Computed values

## L12 MnNi3
PBE results
net magnetic moment: 4.80 μB per formula unit

## cubic potassium lanthanum plutonium oxide K2LaPuO6 (space group Fm-3m, No. 225)
r²SCAN results
net magnetic moment: 0.00 μB per formula unit